Calculated properties

Task: estimate the r2SCAN with HSE06 band edges result for a vacant oxygen site (VO) in Pt3MgO6 (Cmmm, orthorhombic) (frac. coords [0.21, 0.37, 0], Wyckoff 8p).
Answer: no. of unpaired e⁻ (charge 0) 0.00 and no. of unpaired e⁻ (charge -1) 1